First-principles data

Formula, Symmetry, Functional, Remark, Result
orthorhombic SiSe2, -, BLYP, it relaxed far from the starting structure, conventional cell volume (12 atoms) 1266 Å³
K2PtCl6-type Rb2MoCl6, -, DFT (PBE), -, conventional cell volume 1082 Å³; number of atoms in the cell 36
Li2H6PtO6, #147, rev-vdW-DF2, -, conventional cell volume 110.8 Å³; number of formula units Z 1; volume per atom 7.387 Å³
CaF2-type CrO2, -, MACE-MPA-0 (machine-learned potential), -, conventional cell volume 115.5 Å³; number of atoms in the cell 12
Ac2IrHg, R-3m, DFT (r2SCAN), -, conventional cell volume (hexagonal axes) 398.0 Å³; number of atoms in the cell 12
TbAu3In2, P63/mmc, DFT (r2SCAN), -, conventional cell volume 253.3 Å³; number of atoms in the cell 12
strontium platinum titanium oxide (Sr2PtTiO6), #14, DFT (r2SCAN), -, conventional cell volume 241.8 Å³; number of atoms in the cell 20
CaSn, Cmcm, MACE-MPA-0 (machine-learned potential), -, conventional cell volume (Z = 4) 245.2 Å³
Tm2V61C60H3, #12, DFT (r2SCAN), -, conventional cell volume (Z = 2) 2286 Å³
Na4TlNiO3, P4/mmm, DFT (r2SCAN), -, conventional cell volume (9 atoms) 138.1 Å³; volume per atom 15.34 Å³
AlN, F-43m, DFT (LDA), -, conventional cell volume (Z = 4) 81.33 Å³
lead mercury selenide (PbHgSe2), #156, SOGGA11, -, conventional cell volume 301.6 Å³; number of formula units Z 2; volume per atom 37.70 Å³
Ir4Tl4AlB, C2/m, DFT (PBEsol), -, conventional cell volume 349.0 Å³; number of formula units Z 2; volume per atom 17.45 Å³
HfTiS2Se2, #6, PBE+D3(BJ), -, conventional cell volume (6 atoms) 126.9 Å³; volume per atom 21.15 Å³
ZnIn2SeS3, #8, DFT (PBEsol), -, conventional cell volume (14 atoms) 338.5 Å³; volume per atom 24.18 Å³
PtPdTe2Se2, #6, PET-OMAD-S (machine-learned potential), -, conventional cell volume 129.7 Å³; number of formula units Z 1
sodium titanium molybdenum oxide (NaTi2MoO6), #8, r2SCAN+U, -, conventional cell volume 273.2 Å³; number of atoms in the cell 20
Si2CGe, #115, DFT (LDA), -, conventional cell volume (4 atoms) 58.71 Å³; volume per atom 14.68 Å³
BaIn2Sb2, P-6m2, r2SCAN+rVV10, -, conventional cell volume 176.5 Å³; number of atoms in the cell 5
C10H10Cl2N2Pd, #15, r2SCAN+rVV10, -, conventional cell volume (Z = 4) 1101 Å³; volume per atom 11.01 Å³
RaAsS3, P21/c, r2SCAN+rVV10, -, conventional cell volume 567.4 Å³; number of atoms in the cell 20
hafnium zirconium titanium nitride (HfZrTi2N4), #99, DFT (PBEsol), -, conventional cell volume 84.66 Å³; number of atoms in the cell 8
ZrMoAl6, P4/mmm, r2SCAN+rVV10, -, conventional cell volume (Z = 1) 127.5 Å³
calcium strontium gallium silicide (CaSrGaSi), #38, vdW-DF, -, conventional cell volume (Z = 2) 228.6 Å³